Simulation summary

[r2SCAN+rVV10] GeAs4Se7 (P-3m1), (10-12) surface, ending in Se over AsSe: surface energy = 0.3 J/m2
[PBEsol+DMFT at 600 K with a fixed double counting] V3WFe8Ga4 (Pm-3m), double counting: fixed, bands: pbesol, kelvin: 600: magnetic ions' share of the states at the poorer edge of the gap by DMFT, taken as 0 if there is no gap or a wide band sets it = 0.00 %, mean lasting moment of the Fe atoms by DMFT = 0.38 μB
[r2SCAN meta-GGA] Ta4Nb3 (R-3m): nearest neighbours (Nb–Nb) = 2.81 Å, nearest neighbours (Ta–Nb) = 2.83 Å
[r2SCAN meta-GGA] Sr3Si5 (P31m): lattice constant a = 7.193 Å, lattice constant c = 4.546 Å